formula, symmetry, system, method, result
In3AgP2Te2, P-4m2, -, r2SCAN+rVV10, average volume per atom 29.2 Å³ per atom
Sr2ZnN2, I4/mmm, at 600 K, r²SCAN, median mean free path of heat-carrying phonons 10 nm; median vg of heat-carrying phonons 2.5 km s⁻¹; median τ of heat-carrying phonons 4.4 ps
BaInGeF, P4/nmm, electrons, HSE06 + spin-orbit coupling, thermoelectric power at 300 K and a carrier density of 1e+21 cm⁻³ 4 μV/K
BaCdO4, I41/a, -, r2SCANh, calculated electronic band gap 2.70 eV
forsterite (Mg2SiO4), -, Sc_{Mg}, the study of a defect in HSE06 (with r2SCAN's lattice and size correction), "dopant donor level below the CBM (HSE06) 0.70 eV; HSE06 acceptor ionisation energy of the defect, measured from the top of the valence band 6.67 eV; distance of the deepest charge transition level from the closer band edge, calculated with HSE06 0.70 eV"
CrWSc, Imma, -, r²SCAN, EFG tensor eigenvalue Vzz for Sc -1.17 ×10²¹ V/m²; Sc quadrupolar asymmetry parameter ηQ 0.25; magnitude of CQ(Sc) 6.21 MHz; Sc NQR frequency ν_NQR (highest line) 1.32 MHz; EFG tensor eigenvalue Vzz for W 7.44 ×10²¹ V/m²; W quadrupolar asymmetry parameter ηQ 0.40
Sn4FeMn, I422, -, r²SCAN, average DOS within approximately ±0.4 eV of the Fermi level 0.527 states/eV per atom; spin polarisation of the electronic states near the Fermi level -20.43 %; maximum site-projected spin moment 3.446 μB
mullite-type Al2Fe2Bi2O9, -, -, r2SCAN+U, calculated density 6.20 g cm⁻³; energy above the convex hull of competing phases 19 meV atom⁻¹